With DFT-HSE06, we obtain for AuBO2 (space group Fmmm) a conventional cell volume of 459.3 Å³ and a number of formula units Z of 8.
Calculations on Zn<sub>3</sub>TeS<sub>2</sub> (space group Cc) with DFT-HSE06 yield a conventional cell volume (Z = 4) of 544.1 Å³ and a volume per atom of 22.67 Å³.
With DFT-r2SCAN, we obtain for Ni12Zn4N3 (space group Im-3m) a conventional cell volume of 396.7 Å³ and a number of atoms in the cell of 38.
With DFT-r2SCAN, we obtain for Ag<sub>2</sub>AuTlTiO<sub>4</sub> (space group P-42m) a conventional cell volume of 178.2 Å³ and a number of atoms in the cell of 9.
With DFT-PBEsol, we obtain for Ni3PdO4 (space group Fmmm) a conventional cell volume (Z = 4) of 328.5 Å³.
With PET-OMat-S (machine-learned potential), we obtain for HfZr<sub>3</sub>C<sub>4</sub> (space group Pm-3m) a conventional cell volume of 103.4 Å³, a number of formula units Z of 1 and a volume per atom of 12.92 Å³.
Calculations on bcc Ar (space group Im-3m) with r2SCAN+D3(BJ) yield a conventional cell volume (2 atoms) of 76.15 Å³.
With DFT-r2SCAN, we obtain for Ca<sub>2</sub>Nd<sub>2</sub>NiMnO<sub>8</sub> (space group P2<sub>1</sub>) a conventional cell volume (28 atoms) of 345.0 Å³.
Calculations on Mg<sub>4</sub>CuO<sub>5</sub> (space group I4/m) with DFT-r2SCAN yield a conventional cell volume (Z = 2) of 186.0 Å³ and a volume per atom of 9.301 Å³.
Calculations on CaCo<sub>2</sub>O<sub>6</sub> (space group P-31m) with DFT-r2SCAN yield a conventional cell volume of 100.7 Å³, a number of atoms in the cell of 9 and a volume per atom of 11.19 Å³.
Calculations on LiGe<sub>3</sub>P<sub>3</sub> (space group Pbam) with DFT-r2SCAN yield a conventional cell volume (Z = 4) of 576.0 Å³.
With vdW-DF3-opt2, we obtain for SrBr<sub>2</sub> (space group P6<sub>3</sub>/mmc) a conventional cell volume (Z = 2) of 173.8 Å³.